According to r2SCAN meta-GGA, tetragonal Mn2Pd9As [P4/mmm, #123] has an E_hull of 77 meV per atom, an energy of cohesion of 4.16 eV/atom, a Fermi-level density of states of 0.68 per eV per atom, an unenhanced Sommerfeld coefficient γ of 19.2 mJ/(mol K²) and a density of 10.6 g/cm^3.